Simulation summary

With r²SCAN+U, we obtain for Ta2NiO6 (P321) (at 300 K) a phonon frequency below which 50% of the heat is carried of 54 1/cm and a phonon frequency below which 90% of the heat is carried of 137 1/cm.

With r²SCAN, we obtain for a neutral O vacancy in YAgO2 (R-3m) a M_tot(with vacancy) − M_tot(pristine) of 0.00 μ_B.